DFT results

Crystal  Space group  Functional  CaMgGe–CaMgSi mixing energy (P4/nmm endmembers as reference) [meV atom⁻¹]
Ca₂Mg₂SiGe  Imma, No. 74  PBEsol  0.026